Ca<sub>2</sub>Te<sub>3</sub>Zn (space group P6<sub>3</sub>22); AM05 (remark: doubtful: the cell and its end members may not have kept one structure); energy of mixing from CaTe and ZnTe in the P63/mmc structure: 79.21 meV/atom